| compound | symmetry | functional | peak p-type ZT at 600 K with the lattice thermal conductivity scaled from 300 K |
|---|---|---|---|
| ZrBaN<sub>2</sub> | P4/nmm, #129 | derived from AMSET without the carriers' screening of phonons (r²SCAN's bands fitted to HSE06's, with spin-orbit coupling), and from the phonons' Boltzmann equation (r²SCAN) | 0.24 |
| Mg<sub>3</sub>TeSe<sub>2</sub> | Cc, #9 | derived from AMSET without the carriers' screening of phonons (r²SCAN's bands fitted to HSE06's, with spin-orbit coupling), and from the phonons' Boltzmann equation (r²SCAN+rVV10) | 0.0466 |